First-principles data

[SevenNet-l3i5 (machine-learned potential)] Cu2S [Cmcm]: cell volume V (12 atoms) = 199.2 Å³
[revTPSS] RhNi [R-3m]: unit-cell volume (hexagonal axes) = 73.30 Å³, number of formula units Z = 3, volume per atom = 12.22 Å³
[DFT (r2SCAN)] Ag6Mo2O7ClF3 [P3m1, #156]: volume of the conventional unit cell = 283.5 Å³, number of atoms in the cell = 19
[DFT (r2SCAN)] AgAu2InBi2 [P-4m2, #115]: unit cell volume (Z = 1) = 152.4 Å³
[MACE-MPA-0 (machine-learned potential)] Co2PdPtCu4 [P4mm, #99]: volume of the conventional unit cell (8 atoms) = 102.1 Å³
[r2SCAN+rVV10] Ti2CO2 [P-3m1]: cell volume V = 53.90 Å³, number of formula units Z = 1
[PET-MAD-S 1.6 (machine-learned potential)] ZrTa2CN2 [I4mm, #107]: unit cell volume = 137.0 Å³, number of atoms in the cell = 12
[r2SCAN+SOC] Ta4Au [I4/m, #87]: conventional cell volume = 178.0 Å³, number of formula units Z = 2, volume per atom = 17.80 Å³
[PET-OMAD-S (machine-learned potential)] Sr2Pt5Mg5 [Amm2, #38]: conventional cell volume = 477.9 Å³, number of formula units Z = 2, volume per atom = 19.91 Å³
[LAK] LiAlS2 [R3m, #160]: unit cell volume (hexagonal axes, Z = 3) = 238.4 Å³, volume per atom = 19.87 Å³
[DFT (r2SCAN)] CoPd2Te4 [C2/m, #12]: cell volume V = 314.2 Å³, number of formula units Z = 2
[DFT (r2SCAN)] In6Sn8S19 [P1, #1]: unit cell volume (Z = 1) = 763.9 Å³
[GFN1-xTB (tight binding)] Ga3Al3NP5 [Cm, #8]: conventional cell volume = 489.2 Å³, number of formula units Z = 2
[PET-OMat-S (machine-learned potential)] tetragonal PdF2 (remark: doubtful: it relaxed to a cell whose proportions differ from the given one's by over 8%): conventional cell volume = 86.23 Å³, number of atoms in the cell = 6
[DFT-PBE] GeO2 [P6_322, #182]: conventional cell volume = 218.3 Å³, number of formula units Z = 4
[r2SCAN+rVV10] CaHg2Cl6 [P-1, #2]: cell volume V (9 atoms) = 245.2 Å³, volume per atom = 27.25 Å³
[PET-OMat-S+D3(BJ) (machine-learned potential)] BaMgTi2O6 [Amm2, #38]: unit cell volume = 250.6 Å³, number of atoms in the cell = 20
[DFT (r2SCAN)] D022 ZrAl3: volume of the conventional unit cell = 139.4 Å³, number of formula units Z = 2, volume per atom = 17.43 Å³
[DFT (r2SCAN)] Ti4GaC3 MAX phase: unit cell volume = 190.4 Å³, number of atoms in the cell = 16
[vdW-DF-C09] SnMoS4 [P3m1, #156]: volume of the unit cell (6 atoms) = 118.3 Å³
[MACE-MPA-0 (machine-learned potential)] Ba2Ga2AlSi [P-4m2]: volume of the conventional unit cell = 167.5 Å³, number of formula units Z = 1
[DFT (r2SCAN)] MnFeC [P2/m, #10]: cell volume V = 59.22 Å³, number of formula units Z = 2
[DFT (r2SCAN)] RbBiCr2O8 [Pnna, #52]: cell volume (48 atoms) = 750.7 Å³, volume per atom = 15.64 Å³
[AM05] CdGeN2 [R-3m, #166]: cell volume (hexagonal axes) = 194.4 Å³, number of atoms in the cell = 12